Crystal & Space group & Theory & Remark & Total magnetic moment per formula unit [μB] \\
\hline
CuMnOSe & P2$_1$/m & r2SCAN+rVV10 & the magnetic order is undecided & 2.1 \\
ZrTiF$_6$ & Fm$\bar{3}$m & PBEsol+SOC & not the ground state & 2.00 \\
Cu3AuH & Pm-3m & r²SCAN & - & 0.00 \\
SrZnTi2N4 & P213 & r²SCAN & - & 0.00 \\
Y$_3$Ni$_2$RuAl$_3$ & P$\bar{6}$2m & r²SCAN & - & 0.00 \\
KHgCd & Imm2 & r²SCAN & - & 0.00 \\
Bi2RuFeO6 & Cm & BLYP & another spin order may be lower & 5.83 \\
Zr$_{48}$GeSi$_{15}$ & P1 & r²SCAN & - & 0.00 \\
Cs$_3$Cr$_5$O$_9$ & P31m & r²SCAN & another spin order may be lower & 14.99 \\
Na2Ca3PuO6 & C2/m & r2SCAN+U & - & 0.00 \\
ZnAl & P6$_3$/mmc & r²SCAN & - & 0.00 \\
MnNiTiO$_4$ & Imma & PBEsol & not the ground state & 6.70 \\